Computed values

MoPoCl2 [Cm] by r2SCAN+U+rVV10 => conventional cell volume 453.4 Å³, number of formula units Z 4
Y3Te2S2 [C2/m, #12] by r²SCAN => conventional cell volume (14 atoms) 392.8 Å³
CdZnSeTe [R3m] by GGA-PBEsol => conventional cell volume (hexagonal axes) 335.8 Å³, number of formula units Z 3
TaNb3N4 [C2/m, #12] by GGA-PBE => conventional cell volume 173.0 Å³, number of formula units Z 2